First-principles data

At the GFN1-xTB (tight binding) level, orthorhombic Si11 Sn1 (C222) shows a cell volume (Z = 2) of 412.2 Å³ and a volume per atom of 17.18 Å³.

According to optB86b-vdW, monoclinic Be2 F5 N1 O2 (C2) has a cell volume of 243.2 Å³ and a number of atoms in the cell of 20.

At the r2SCAN level, tetragonal Mn4 N5 Ti1 (I4/mmm) shows a unit-cell volume of 186.4 Å³ and a number of formula units Z of 2.

According to r2SCANh, Ca2Mg3ZnP4 (Pm) has a unit-cell volume of 208.7 Å³ and a number of formula units Z of 1.

According to r2SCAN, SrOsNbO6 (P312) has a unit-cell volume of 128.3 Å³ and a number of atoms in the cell of 9.

At the r2SCAN level, cubic Li15 Pb4 (I-43d) shows a cell volume (76 atoms) of 1476 Å³.

At the r2SCAN level, TaFe2P2 (P-3m1) shows a volume of the unit cell of 65.26 Å³ and a number of formula units Z of 1.

At the PBE+D3(BJ) level, monoclinic Cd1 O2 Sn1 (P21/m) shows a unit cell volume (Z = 2) of 137.5 Å³.

At the vdW-DF3-opt2 level, hexagonal Hf1 N2 Si1 Zr4 (P-6m2) shows a volume of the conventional unit cell of 131.6 Å³ and a number of atoms in the cell of 8.

At the PET-MAD-S 1.6 (machine-learned potential) level, tetragonal Cd2 Cl1 F1 H4 Rb2 (I4/mmm) shows a cell volume V (20 atoms) of 354.1 Å³.

At the r2SCAN+D4 level, LuOI (Pmmn) shows a cell volume V of 154.6 Å³ and a number of atoms in the cell of 6.

At the rev-vdW-DF2 level, tetragonal Li1 N1 Rb2 (P-4m2) shows a cell volume of 111.5 Å³ and a number of formula units Z of 1.

At the r2SCAN level, WRh (Pmma) shows a volume of the conventional unit cell (4 atoms) of 58.48 Å³.

According to r2SCAN, AlAsO4 (P3121) has a unit cell volume (18 atoms) of 247.3 Å³ and a volume per atom of 13.74 Å³.

According to HSE06, orthorhombic Au6 In3 Nb2 Ta1 (Cmmm) has a unit cell volume of 441.9 Å³ and a number of formula units Z of 2.

At the MACE-MPA-0 (machine-learned potential) level, cubic Co1 Fe1 Ni2 (Fm-3m) shows a unit-cell volume (16 atoms) of 182.6 Å³.

According to r2SCAN, monoclinic Au4 Ga1 Sn1 (C2/m) has a unit cell volume (Z = 2) of 227.3 Å³ and a volume per atom of 18.94 Å³.

According to r2SCAN, Ca2NiN2 (C2/m) has a unit cell volume of 301.2 Å³, a number of formula units Z of 4 and a volume per atom of 15.06 Å³.

According to PET-OMat-S (machine-learned potential), cubic Al8 Cu3 Hg1 (Pm-3m) has a unit cell volume of 205.5 Å³ and a number of atoms in the cell of 12.

According to r2SCAN+SOC, tetragonal Ge1 Nb2 Si7 W2 (I4mm) has a cell volume V of 340.1 Å³ and a number of atoms in the cell of 24.

At the PBEsol level, monoclinic B4 N6 Sc1 Y1 (Cm) shows a unit cell volume (Z = 2) of 194.7 Å³.

According to RPBE+U, CdZnSSe (P3m1) has a cell volume (4 atoms) of 101.8 Å³.

At the r2SCAN+rVV10 level, monoclinic As2 Hg2 I1 P1 (C2/c) shows a cell volume (24 atoms) of 615.8 Å³.

At the PBEsol level, BaAuMg2Si (I4mm) shows a conventional cell volume of 238.4 Å³ and a number of atoms in the cell of 10.

At the r2SCAN level, trigonal C2 Cs2 Pd1 (P-3m1) shows a unit cell volume (Z = 1) of 147.9 Å³.

According to r2SCAN+rVV10, rhombohedral Ge2 Na5 (R-3m) has a unit-cell volume (hexagonal axes) of 481.9 Å³ and a number of formula units Z of 3.

According to r2SCAN, monoclinic Li2 S4 Ti1 U1 (P2/m) has a volume of the unit cell of 150.7 Å³, a number of atoms in the cell of 8 and a volume per atom of 18.84 Å³.

According to r2SCAN, AuGa (Pnma) has a unit-cell volume (8 atoms) of 141.9 Å³.

According to r2SCAN+rVV10, cubic Mg1 Te1 (F-43m) has a unit cell volume of 267.3 Å³ and a number of formula units Z of 4.

According to PBEsol, B20-type MnGe has a volume of the unit cell of 102.5 Å³ and a number of atoms in the cell of 8.

According to r2SCAN, triclinic Hf2 O6 Si1 (P-1) has a unit cell volume of 797.8 Å³ and a number of atoms in the cell of 72.

At the TPSS level, PtAlO4 (Pmmm) shows a volume of the conventional unit cell of 122.7 Å³ and a number of formula units Z of 2.